Calculated properties

According to r2SCAN+rVV10, AsBi2S2 (space group C2/m, monoclinic) has an incompressibility of 38 GPa.
According to r2SCAN+rVV10, As2MgSn (space group P-4m2, tetragonal) has an incompressibility of 56 GPa.
According to SevenNet-l3i5 (machine-learned potential), LaNaO6Ti2 (space group R3, rhombohedral) has an incompressibility of 124 GPa.
At the rVV10 level, Mo2SSe2Te3W (space group Cm, monoclinic) shows an incompressibility of 42 GPa.